{"formula": "CrIn3O6", "sg": "R-3, #148", "case": "at 600 K", "xc": "r2SCAN+U", "median mean free path of heat-carrying phonons [nm]": 57, "median speed of heat-carrying phonons [km s⁻¹]": 3.2, "median lifetime of heat-carrying phonons [ps]": 15}
{"formula": "CrPSe4", "sg": "C2/m", "case": "at 300 K", "xc": "r2SCAN+rVV10", "median mean free path of heat-carrying phonons [nm]": 67, "median speed of heat-carrying phonons [km s⁻¹]": 2.0, "median lifetime of heat-carrying phonons [ps]": 31}